{"compound": "FeO (ferrous oxide)", "space_group": "I4̄m2", "system": "start: HSE06", "method": "G0W0 from HSE06", "G₀W₀(HSE06) fundamental gap [eV]": 1.67, "G0W0/HSE06 lowest spin-allowed direct bandgap [eV]": 1.95, "CBM exchange splitting (G0W0, HSE06 starting point) [eV]": 0.00, "energy separation between spin-up and spin-down valence band maxima from one-shot GW on HSE06 [eV]": 0.00}
{"compound": "CaFe₂Se₄", "space_group": "I422", "system": "start: HSE06", "method": "G0W0 from HSE06", "G₀W₀(HSE06) fundamental gap [eV]": 2.21}
{"compound": "KCrSe₂", "space_group": "R3̄m", "system": "start: HSE06", "method": "G0W0 from HSE06", "G₀W₀(HSE06) fundamental gap [eV]": 2.34, "G0W0/HSE06 lowest spin-allowed direct bandgap [eV]": 2.78, "CBM exchange splitting (G0W0, HSE06 starting point) [eV]": 0.77, "energy separation between spin-up and spin-down valence band maxima from one-shot GW on HSE06 [eV]": 0.20}
{"compound": "LiFe₂F₆", "space_group": "C2", "system": "start: HSE06", "method": "G0W0 from HSE06", "G₀W₀(HSE06) fundamental gap [eV]": 3.89, "G0W0/HSE06 lowest spin-allowed direct bandgap [eV]": 6.24, "energy separation between spin-up and spin-down valence band maxima from one-shot GW on HSE06 [eV]": 2.34}
{"compound": "rhombohedral La2NiMnO6", "space_group": "R-3", "system": "start: HSE06", "method": "G0W0 from HSE06", "G₀W₀(HSE06) fundamental gap [eV]": 3.30, "G0W0/HSE06 lowest spin-allowed direct bandgap [eV]": 3.91, "CBM exchange splitting (G0W0, HSE06 starting point) [eV]": 0.82, "energy separation between spin-up and spin-down valence band maxima from one-shot GW on HSE06 [eV]": 0.26, "observed": "La2NiMnO6 (phase not stated): band gap = 1.08 eV (direct)"}
{"compound": "CsCrS₂", "space_group": "R3̄m", "system": "start: HSE06", "method": "G0W0 from HSE06", "G₀W₀(HSE06) fundamental gap [eV]": 3.09, "G0W0/HSE06 lowest spin-allowed direct bandgap [eV]": 3.28, "CBM exchange splitting (G0W0, HSE06 starting point) [eV]": 0.12, "energy separation between spin-up and spin-down valence band maxima from one-shot GW on HSE06 [eV]": 0.17}
{"compound": "rhombohedral FeF3", "space_group": "R-3c", "system": "start: HSE06", "method": "G0W0 from HSE06", "G₀W₀(HSE06) fundamental gap [eV]": 7.97, "G0W0/HSE06 lowest spin-allowed direct bandgap [eV]": 7.99, "CBM exchange splitting (G0W0, HSE06 starting point) [eV]": 0.00, "energy separation between spin-up and spin-down valence band maxima from one-shot GW on HSE06 [eV]": 0.00}
{"compound": "O3-NaCrO2", "space_group": "R-3m", "system": "start: HSE06", "method": "G0W0 from HSE06", "G₀W₀(HSE06) fundamental gap [eV]": 5.68, "G0W0/HSE06 lowest spin-allowed direct bandgap [eV]": 5.69, "CBM exchange splitting (G0W0, HSE06 starting point) [eV]": 0.00, "energy separation between spin-up and spin-down valence band maxima from one-shot GW on HSE06 [eV]": 0.00}
{"compound": "FeAuF₆", "space_group": "R3̄", "system": "start: HSE06", "method": "G0W0 from HSE06", "G₀W₀(HSE06) fundamental gap [eV]": 4.06, "G0W0/HSE06 lowest spin-allowed direct bandgap [eV]": 5.12, "CBM exchange splitting (G0W0, HSE06 starting point) [eV]": 1.52, "energy separation between spin-up and spin-down valence band maxima from one-shot GW on HSE06 [eV]": 1.05}